Computed values

Task: estimate the r2SCAN+rVV10 result for SbSiSe4 [P-1].
Answer: volume of the unit cell (72 atoms) 2097 Å³

Q: What does LAK give for LiMgPtAs [F-43m]?
A: The unit cell volume (Z = 4) is 247.0 Å³.

Task: estimate the DFT-r2SCAN result for the strontium rhodium selenide SrRh2Se4 [Pmmn].
Answer: conventional cell volume 677.9 Å³ and number of formula units Z 4

Task: estimate the r2SCAN+U result for Ba3Mo2O2(PO4)4 [P-1].
Answer: conventional cell volume 786.2 Å³ and number of atoms in the cell 54